Calculated properties

Q: What does r2SCAN give for RbLi₂PbF₅ (P4/mmm, tetragonal)?
A: The conduction-band effective mass parallel to the ab plane is 1.0 m0 and the electron effective mass along c is 18 m0.

Task: estimate the r2SCAN+rVV10 result for C₈H₈BiCl₃N₄ (P1̄, triclinic).
Answer: effective mass of electrons in the [101] direction 2.4 m0 and electron effective mass at 2° from the normal to the ac plane 47 m0

Task: estimate the r2SCAN+rVV10 result for Ba₂GeSe₂S₂ (P2₁/m, monoclinic).
Answer: electron mass parallel to the b-axis 0.40 m0, electron effective mass m_e* at 6° to [101̄] 0.64 m0 and electron effective mass m_e* at 13° to [101] 1.8 m0

Task: estimate the r2SCAN+rVV10 result for C₂₂H₁₈CoN₂O₁₀ (P1̄, triclinic).
Answer: effective electron mass at 10° to the a direction 1.9 m0, electron effective mass m_e* at 25° to [111̄] 8.6 m0 and electron effective mass at 16° from the normal to the ab plane 23 m0

Task: estimate the r2SCAN+U result for marokite-type trimanganese tetroxide.
Answer: electron effective mass along c 0.87 m0, electron mass parallel to the b-axis 4.9 m0 and effective mass of electrons along the crystallographic a axis 7.3 m0

Task: estimate the r2SCAN+rVV10 result for C5H6ClN3O (Pnma).
Answer: electron mass parallel to the b-axis 2.3 m0, effective mass of electrons along the crystallographic a axis 21 m0 and electron effective mass along c 27 m0

Task: estimate the r2SCAN+rVV10 result for PtP₂S₆ (C2, monoclinic).
Answer: effective electron mass at 2° to the a direction 0.75 m0, electron mass parallel to the b-axis 1.1 m0 and electron effective mass at 2° from the normal to the ab plane 1.5 m0

Task: estimate the r2SCAN result for AgTiF₅ (Immm, orthorhombic).
Answer: effective mass of electrons along the crystallographic a axis 1.9 m0 and electron mass parallel to the b-axis 2.3 m0

Q: What does r2SCAN+rVV10 give for Rb3Dy2BiTe6 (C2/m)?
A: The electron effective mass at 8° from the normal to the ab plane is 0.66 m0, the effective electron mass at 8° to the a direction is 1.1 m0 and the electron mass parallel to the b-axis is 1.2 m0.

Task: estimate the r2SCAN result for Pb₂NiPaS₅ (Cmc2₁, orthorhombic).
Answer: electron effective mass along c 3.4 m0 and effective mass of electrons along the crystallographic a axis 6.8 m0

Task: estimate the r2SCAN+rVV10 result for NaLiHgTe₂ (C2/m, monoclinic).
Answer: electron mass parallel to the b-axis 0.18 m0, effective mass m_n* for electrons 13° away from the c axis 0.20 m0 and effective electron mass at 13° to the a* axis 0.50 m0

Task: estimate the r2SCAN+rVV10 result for GaS (gallium(II) sulfide) (C2/m, monoclinic).
Answer: electron mass parallel to the b-axis 0.28 m0, electron effective mass m_e* at 4° to [101] 0.38 m0 and effective mass m_n* for electrons 23° away from the c axis 0.55 m0

Q: What does r2SCAN+U+rVV10 give for pyrochroite manganous hydroxide?
A: The conduction-band effective mass parallel to the ab plane is 0.40 m0 and the electron effective mass along c is 0.49 m0.

Task: estimate the r2SCAN+rVV10 result for BaSnOTe (Pnma, orthorhombic).
Answer: electron mass parallel to the b-axis 0.14 m0, effective mass of electrons along the crystallographic a axis 0.30 m0 and electron effective mass along c 2.4 m0

Q: What does r2SCAN+rVV10 give for Rb3KAu2As2 (Pm)?
A: The electron mass parallel to the b-axis is 0.18 m0, the electron effective mass m_e* at 14° to [101̄] is 0.59 m0 and the electron effective mass m_e* at 12° to [101] is 0.82 m0.

Task: estimate the r2SCAN+rVV10 result for Fr3Cu3Sb2 (R-3m).
Answer: conduction-band effective mass parallel to the ab plane 0.40 m0 and electron effective mass along c 0.31 m0

Task: estimate the r2SCAN+rVV10 result for MnIn2Se3S (P1).
Answer: electron effective mass m_e* at 10° to [101] 0.22 m0, m_e* at 8° from b 0.24 m0 and electron effective mass m_e* at 20° to [111̄] 0.28 m0

Q: What does r2SCAN+rVV10 give for Na₂ZrTeSe₂ (C2/m, monoclinic)?
A: The effective mass of electrons along the crystallographic a axis is 0.53 m0, the effective electron mass along c* is 1.4 m0 and the electron mass parallel to the b-axis is 2.5 m0.

Task: estimate the r2SCAN+U+rVV10 result for Cs3RbCo2Cl8 (P-3m1).
Answer: conduction-band effective mass parallel to the ab plane 33 m0

Q: What does r2SCAN+U give for ZnNiTe₃O₈ (C2, monoclinic)?
A: The effective electron mass at 14° to the a direction is 2.0 m0, the electron mass parallel to the b-axis is 2.8 m0 and the electron effective mass at 14° from the normal to the ab plane is 8.0 m0.

Q: What does r2SCAN+rVV10 give for Mg₂SnSiAs₄ (I4̄, tetragonal)?
A: The conduction-band effective mass parallel to the ab plane is 0.20 m0 and the electron effective mass along c is 0.35 m0.

Task: estimate the r2SCAN+rVV10 result for K2NpSnSe4 (P2/m).
Answer: electron mass parallel to the b-axis 3.5 m0 and effective mass of electrons along the crystallographic a axis 6.3 m0

Q: What does r2SCAN+rVV10 give for Cs₂KLuSb₂ (Ibam, orthorhombic)?
A: The electron effective mass along c is 0.71 m0, the effective mass of electrons along the crystallographic a axis is 0.98 m0 and the electron mass parallel to the b-axis is 0.99 m0.

Task: estimate the r2SCAN+U result for CsRb₂UF₆ (R3, rhombohedral).
Answer: conduction-band effective mass parallel to the ab plane 0.60 m0 and electron effective mass along c 0.55 m0